Computed values

| Crystal | Symmetry | Functional | Result |
|---|---|---|---|
| Cd1 Hg4 Se5 | I-4m2, tetragonal | r2SCAN+rVV10 | K0 52 GPa |
| Ir1 Mo1 Pt1 Ta1 | Pmmm, orthorhombic | r²SCAN | DOS within ~0.2 eV of EF 0.454 states/eV per atom; ⟨vF⟩ 6.728 10⁵ m/s; orientationally averaged unscreened plasma frequency 6.233 eV; ρ0λ averaged over transport directions 9.650 10⁻¹⁶ Ω m² |